{"formula": "rock-salt BrK", "experiment": "shear modulus 7.2 GPa (rocksalt), Young's modulus 27.4 GPa, Poisson's ratio 0.28 (polycrystal, 298 K), C11 34.5 GPa (NaCl type, single crystal, 298 K), C12 5.8 GPa (NaCl type, single crystal, 298 K, adiabatic)", "xc": "vdW-DF-cx", "orientation-averaged shear modulus G [GPa]": 8.04, "polycrystalline Young's modulus E [GPa]": 20.4, "orientation-averaged Poisson's ratio": 0.265, "C11 [GPa]": 36.5, "C12 [GPa]": 3.4, "C13 [GPa]": 3.4}